Computed values

According to DFT (r2SCAN), the Ti₃As (110) surface (#86) (outermost layer Ti, subsurface Ti, TiAs, As, Ti and 2 Ti) has a scalar surface stress ½ Tr f (positive if tensile) of -0.2 N/m.
According to DFT (r2SCAN), the MnV₄Se₈ (110) surface (#216) (outermost layer Se (out of VSe), subsurface a half layer of Se, V (out of VSe) and MnV₂Se₄) has a scalar surface stress ½ Tr f (positive if tensile) of 0.3 N/m.
According to DFT (r2SCAN), the ScRh₃B (110) surface (#221) (outermost layer a half layer of Rh, subsurface ScRhB) has a scalar surface stress ½ Tr f (positive if tensile) of 1.9 N/m.
At the DFT (r2SCAN) level, the BaGe (001) surface (#63) (outermost layer BaGe, subsurface BaGe) shows a scalar surface stress ½ Tr f (positive if tensile) of 0.9 N/m.
According to r2SCAN+U, the Y₂V₂O₇ (011̄) surface (#2) (outermost layer O, subsurface 2 V) has a scalar surface stress ½ Tr f (positive if tensile) of -0.4 N/m.
At the DFT (r2SCAN) level, the CaAg₄Sb₂ (101̄1) surface (#166) (outermost layer a half layer of Ca, subsurface Ag) shows a scalar surface stress ½ Tr f (positive if tensile) of 0.1 N/m.
At the DFT (r2SCAN) level, the B20 AuBe (110) surface (outermost layer Be, subsurface AuBe) shows a scalar surface stress ½ Tr f (positive if tensile) of 0.1 N/m.
At the r2SCAN+rVV10 level, the C₄H₃KN₂O₄ (001) surface (#15) (outermost layer O, subsurface K) shows a scalar surface stress ½ Tr f (positive if tensile) of 0.1 N/m.